1. Ir8Ta in I4/mmm, (110) surface plane, 11.6 Å film: r²SCAN E_surf 2.97 J/m2
2. ZrFe4Ge6 in I-42m: r²SCAN largest local spin moment inside an integration sphere 1.05 μ_B, mean spin splitting ⟨ΔEs⟩ of the filled bands (topmost 1 eV) 0.073 eV, mean spin-splitting energy over the first 1 eV of the unoccupied bands 0.12 eV, maximum spin polarisation of the current 44 %, total energy of the lowest non-AM ordering minus that of the lowest AM ordering 12 meV per magnetic atom
3. FeIrSi in Pnma: r²SCAN calculated E_gap 0.00 eV
4. SmPdAl in Pnma: r²SCAN 44 component of the elastic stiffness tensor in Voigt notation 54.6 GPa, 55 component of the elastic stiffness tensor in Voigt notation 25.1 GPa, 66 component of the elastic stiffness tensor in Voigt notation 28.5 GPa